DFT results

With DFT (r2SCAN), we obtain for a Sr6ScGa(BO3)6(31-42) slab in R-3, no. 148 (top layer 2 O, then Sr2B3O4, from the bulk band edges) a CBM depth below vacuum of 0.67 eV.

Calculations on the (001) surface of La3NS3 in Pnma (ending in half a plane of S over S, from the bulk band edges) with hybrid DFT (HSE06) yield a CBM depth below vacuum of 3.80 eV.

With DFT (r2SCAN), we obtain for the (010) surface of α-AgF2 in Pbca (ending in F over Ag, from the bulk band edges) a CBM depth below vacuum of 7.09 eV.

With hybrid DFT (HSE06), we obtain for the (310) surface of Sr2YCu2GaO7 in Ima2 (ending in Cu over SrO2, from the bulk band edges) a CBM depth below vacuum of 3.34 eV.

With DFT-PBEsol, we obtain for the (010) surface of Sc3InGaN5 in Imm2 (6.8 Å film) a CBM depth below vacuum of 3.24 eV.

With r2SCAN+U, we obtain for a ZnNi9O10(101) slab in P-1, no. 2 (top layer 2 O (out of Ni2O2), then 2 Ni (out of Ni2O2), Ni2O2 and ZnNiO2, from the bulk band edges) a CBM depth below vacuum of 4.25 eV.

Calculations on a wurtz-kesterite Li2ZnSnSe4(010) slab (top layer LiZnSe2, then LiSnSe2, from the bulk band edges) with DFT (r2SCAN) yield a CBM depth below vacuum of 4.13 eV.

Calculations on a SrZr(PO4)2(011) slab in P-1, no. 2 (top layer O (out of 3 O), then 2 O (out of 3 O) and O, from the bulk band edges) with DFT (r2SCAN) yield a CBM depth below vacuum of 3.38 eV.

With DFT (r2SCAN), we obtain for the (10-1) surface of CsLa(SO4)2 in P21/c (ending in half a plane of O over half a plane of O, half a plane of O, S, half a plane of O, CsLaO, S, O, O, O, O, O, O, S, CsLaO and 2 O, from the bulk band edges) a CBM depth below vacuum of 2.41 eV.

With hybrid DFT (HSE06), we obtain for the (100) surface of Sr5In2P6 in Pbam (ending in P over Sr, from the bulk band edges) a CBM depth below vacuum of 2.81 eV.

Calculations on a Mg3Ta2O8(110) slab in C2/c, no. 15 (top layer 2 O, then Mg, from the bulk band edges) with hybrid DFT (HSE06) yield a CBM depth below vacuum of 2.03 eV.

Calculations on a BaCaZnAs2(110) slab in Cmc21, no. 36 (16.7 Å film) with TM yield a CBM depth below vacuum of 1.97 eV.

With hybrid DFT (HSE06), we obtain for a rhombohedral Al4C3(01-15) slab in R-3m, no. 166 (top layer Al, then Al and C, from the bulk band edges) a CBM depth below vacuum of 1.95 eV.

With PBEsol+D3(BJ), we obtain for a SrMgH4(010) slab in Cmc21, no. 36 (13.3 Å film) a CBM depth below vacuum of 2.20 eV.

With DFT (r2SCAN), we obtain for a Ca2Ta2O7(110) slab in Cmc21, no. 36 (top layer CaO, then O, from the bulk band edges) a CBM depth below vacuum of 2.59 eV.

Calculations on a SnSe5(40-1) slab in C2/m, no. 12 (top layer Se, then Se, Se and Se, from the bulk band edges) with hybrid DFT (HSE06) yield a CBM depth below vacuum of 5.50 eV.

With DFT (r2SCAN), we obtain for a Cu4TiSe4(101) slab in I-42m, no. 121 (top layer half a layer of Cu, then Se, Cu, Se and CuTi, from the bulk band edges) a CBM depth below vacuum of 3.45 eV.

With DFT (r2SCAN), we obtain for a CaSn(AsO4)2(11-2) slab in C2/m, no. 12 (top layer O, then O, from the bulk band edges) a CBM depth below vacuum of 4.69 eV.

With hybrid DFT (HSE06), we obtain for an α-Zn3V2O8(130) slab (top layer O (out of ZnO2), then O (out of VO), Zn, half a layer of O, V (out of VO), O, ZnO (out of ZnO2) and O, from the bulk band edges) a CBM depth below vacuum of 4.81 eV.

Calculations on a Zr3Pd4Bi2Sb2(100) slab in I-42m, no. 121 (top layer 2 Pd, then Zr3Bi2Sb2, from the bulk band edges) with hybrid DFT (HSE06) yield a CBM depth below vacuum of 3.58 eV.

With DFT (r2SCAN), we obtain for a (01-12) slab of huntite (CaMg3(CO3)4) (top layer half a layer of O, then MgC, half a layer of O and O, from the bulk band edges) a CBM depth below vacuum of 0.97 eV.

With DFT (r2SCAN), we obtain for a CaCu2O4(101) slab in I41/a, no. 88 (top layer half a layer of Cu, then Ca, from the bulk band edges) a CBM depth below vacuum of 4.08 eV.

With r2SCAN+U, we obtain for a BaLa2Cr2TiO9(110) slab in Cmmm, no. 65 (top layer BaO, then CrO2, from the bulk band edges) a CBM depth below vacuum of 0.49 eV.

With hybrid DFT (HSE06), we obtain for the (10-1) surface of TbO(OH) in P21/m (ending in H over O, from the bulk band edges) (remark: 4f levels left out) a CBM depth below vacuum of 0.78 eV.